First-principles data

tetragonal NaSr5Ti4V2N12 [P4mm, No. 99]
functional: DFT-PBEsol
magnetic moment: 0.00 μB per formula unit

monoclinic Cs3Zn4Sb5O18 [C2, No. 5]
functional: r2SCAN+rVV10
magnetic moment: 0.00 μB per formula unit

tetragonal LaCr4Al8 [I4/mmm, No. 139]
functional: DFT-r2SCAN
magnetic moment: 0.00 μB per formula unit

Na3U2VS6 [C2/m]
functional: DFT-r2SCAN
magnetic moment: 0.00 μB per formula unit

pyroxene SrCoGe2O6
functional: DFT-r2SCAN
magnetic moment: 0.00 μB per formula unit

triclinic NH4HPI3 [P-1, No. 2]
functional: DFT-r2SCAN
magnetic moment: 0.00 μB per formula unit

rhombohedral Mg7TeBr12 [R-3, No. 148]
functional: r2SCAN+rVV10
magnetic moment: 0.00 μB per formula unit

NaLiTe [P-6m2]
functional: r2SCAN+rVV10
magnetic moment: 0.00 μB per formula unit